Simulation summary

At the r2SCAN+rVV10 level, Ta2BS2 (P-3m1, trigonal) (anion: S) shows an energy of hydrolysis to H2S of -1.20 eV per H₂O.